Computed values

Rb2CrO4 [Pnma], (010) surface, ending in O over Rb2CrO2 by r2SCAN → height of occupied surface states above the valence-band maximum (VBM) 0.32 eV, scalar surface stress ½ Tr f (positive if tensile) 0.0 N/m
YCo4Al8 [I4/mmm] by r2SCAN → μ_0M_s 0.19 T, degree of spin polarisation at the Fermi energy -24 %
Mg3Ni2Pd [P4/mmm] by r2SCAN → ⟨q_Bader⟩(Mg) 1.57 e, ⟨q_Bader⟩(Ni) -1.55 e, ⟨q_Bader⟩(Pd) -1.60 e
SrAl2Se4 [Cccm], p-type conduction by r2SCAN + SOC → Seebeck coefficient S at T = 900 K and doping concentration 1e+18 cm⁻³ 742 μV K⁻¹, Seebeck coefficient S at T = 900 K and doping concentration 1e+19 cm⁻³ 544 μV K⁻¹, Seebeck coefficient S at T = 900 K and doping concentration 1e+20 cm⁻³ 346 μV K⁻¹, Seebeck coefficient S at T = 900 K and doping concentration 1e+21 cm⁻³ 153 μV K⁻¹
CsK3Tl2Br6 [C2/m] by r2SCAN+rVV10 → me* along b 0.42 mₑ, electron effective mass in a direction tilted 25 degrees from the perpendicular to the ab plane 0.88 mₑ, electron effective mass at 3° from [10−1] 1.6 mₑ
RaSr2P2 [P-3m1] by r2SCAN+rVV10 → VB1–VB2 splitting 0.06 eV
HfTi2Te3 [P-62c] by PBEsol → calculated band gap Eg 0.00 eV
Rb2SbB3O8 [P21/c] by r2SCAN + SOC → spin splitting of the valence band 0.00 meV, valence-band spin-splitting coefficient α 0.00 eV Å, spin-splitting energy ΔE (CB) 0.00 meV, k-linear conduction-band spin-splitting coefficient 0.00 eV Å
Rb2AgNbS4 [Fddd], niobium monovacancy, growth conditions most conducive to defect formation by r2SCAN+rVV10 with HSE06 band edges (remark: further charges may be stable) → energy of formation for net charge +2 with the electron chemical potential at the VBM 0.60 eV, energy of formation for net charge +1 with the electron chemical potential at the VBM -0.04 eV, energy of formation for net charge 0 with the electron chemical potential at the VBM 1.60 eV, energy of formation for net charge -1 with the electron chemical potential at the VBM 3.53 eV, energy of formation for net charge -3 with the electron chemical potential at the VBM 10.02 eV
Zn2(O2)(SeO4)2 [P21/c] by r2SCAN → Vzz(Zn) -1.72 ×10²¹ V/m², quadrupole asymmetry parameter for zinc 0.98, abs(CQ) for Zn 5.09 MHz, highest nuclear quadrupole resonance frequency of zinc 1.35 MHz, Vzz(Se) -1.68 ×10²¹ V/m², quadrupole asymmetry parameter for selenium 0.84
magnesium(0001)/PrPt2(111) junction by r2SCAN+rVV10 → ideal work of separation (W_sep) 2.31 J m⁻², shortest interatomic distance across the interface 2.69 angstrom, Φ(Mg) − Φ(PrPt2) -0.0951 eV
La2MnAlO6 [P4/mmm] by r2SCAN+U → average volume per atom 11.4 Å^3/atom
Cs3Pr2PmS6 [C2/m], Pm vacancy, in the growth that favours it most by r2SCAN+rVV10 with HSE06 band edges (remark: further charges may be stable) → energy of formation for net charge -3 with the electron chemical potential at the VBM 7.68 eV
YCuSe2 [C2/m], interstitial Y by r2SCAN with HSE06 band edges (remark: further charges may be stable) → zero-phonon line (ZPL) for electron capture at q = +3 1.15 eV, dFC (electron capture, initial charge state +3) 0.25 eV, average phonon energy for electron capture in charge state +3 16 meV, classical NMP barrier (e⁻ capture, initial charge state +3) 0.82 eV, luminescence band maximum for radiative capture of an electron by the defect with charge +3 0.90 eV, emission linewidth at 300 K for electron capture by the +3 charge state 0.27 eV
CsRb2Sb2Cl9 [P-3m1] by r2SCAN+rVV10 → basal-plane hole effective mass 1.4 mₑ, mh* (∥ c) 0.44 mₑ
thallium(0001) coating on boron arsenide (110) by r2SCAN+rVV10 (remark: this method failed its lab check) → separation work 0.85 J m⁻², adhesion energy Wad (capped at twice the metal's surface energy) 0.85 J m⁻², Young contact angle θY 36 deg
Rh5Zn [P4/mmm] by HSE06 → average DOS within approximately ±0.2 eV of the Fermi level 0.817 states/eV per atom, G_Hill 126.9 GPa, polycrystalline Young's modulus (Hill) 324.4 GPa, second-order elastic constant C11 448.6 GPa, second-order elastic constant C12 119.1 GPa, second-order elastic constant C13 181.9 GPa
In3Ga5Sb5As3 [Pmm2] by WC (remark: doubtful: it includes the strain energy of another functional's geometry) → heat of formation -0.14 eV per atom
Mg2Ga2Sn [P4/mbm] by r2SCAN → small-sphere absorption in water over the 400–700 nm range 9.7 μm²/μm³, small-sphere absorption in water over the 700–1350 nm range 0.93 μm²/μm³
a-Ge13Sb6Te81 by r2SCAN+rVV10 (remark: a learned potential made the glass) → density ρ 5.629 g/cc, Young's modulus of elasticity 19.872 GPa, mean coordination 2.513, mean bond length 2.782 angstrom, ΔE_form 0.082 eV per atom
NiAgIn4 [P4/mmm] by r2SCAN → Drude plasma energy ħΩ_p 6.85 eV, root-mean-square Fermi velocity 10.5 ×10⁵ m/s, resistivity–mean free path product (ρλ) 11.3 ×10⁻¹⁶ Ω m², smallest principal plasma frequency 6.20 eV, Drude plasma energy (maximum over directions) 7.15 eV, ρλ along the most favorable axis 10.5 ×10⁻¹⁶ Ω m²
MnO(SeO4) [C2/c] by r2SCAN+U → hole eff. mass (4° from c) 0.79 mₑ, effective mass of holes in the b direction 7.9 mₑ, valence-band hole effective mass at an angle of 4° to the reciprocal axis a* 12 mₑ
MgHfIrIn [F-43m] by LDA → lowest zone-centre optic mode frequency (negative when imaginary) 130.9 cm⁻¹
Mg2CdZnS4 [P3m1] by r2SCAN → conduction-band effective mass 0.22 mₑ
Cs6Au3H2Br [C2/m] by r2SCAN+rVV10 → per-atom electron population of the occupied Br(4p) states 5.8, barycentre of the filled part of the Br 4p band referenced to the valence band edge Ev -2.27 eV
beta-quartz-type AlPO4 by r2SCAN → per-atom electron population of the occupied Al(3p) states 0.7, barycentre of the filled part of the Al 3p band referenced to the valence band edge Ev -4.45 eV, per-atom electron population of the occupied P(3p) states 1.1, barycentre of the filled part of the P 3p band referenced to the valence band edge Ev -5.25 eV, per-atom electron population of the occupied O(2p) states 5.1, barycentre of the filled part of the O 2p band referenced to the valence band edge Ev -2.75 eV
lanthanum monotelluride (100) on Si2CN4(100) by r2SCAN+rVV10 with HSE06 band edges (remark: this method failed a lab check: a barrier's change between two metals on one substrate) → n-SBH 2.49 eV, p-SBH 3.28 eV
Mg2NiRh [Fm-3m] by r2SCAN → unscreened intraband plasma energy 5.57 eV, lowest plasmon energy 15.09 eV, LSPR quality factor −ε′/ε″ (λ = 633 nm) 0.54, absorptance averaged over the solar spectrum in the opaque limit 36 %, visible transmittance T_vis at a film thickness of 10 nm 29 %, interband ε2 averaged over 800–2500 nm 27
Hf2Rh5Ge [Pbam] by r2SCAN → Im ε_inter at ħω = 0.5 eV 41, Im ε_inter at ħω = 0.75 eV 24, Im ε_inter at ħω = 1 eV 27, Im ε_inter at ħω = 1.25 eV 23, Im ε_inter at ħω = 1.5 eV 22, Im ε_inter at ħω = 2 eV 27
Fe4Pt5Zn [P4/mmm] by r2SCAN → L* value 82, a* coordinate in CIELAB color space -3, b* value 3, C* (CIELAB color) 4
PdAgCuO4 [Imma], -0.5% (001) biaxial strain by PBEsol+DMFT → calculated band gap Eg 0.00 eV
V4Cr3Fe [P4/mmm] by r2SCAN → Fermi-level density of states 0.61 per eV per atom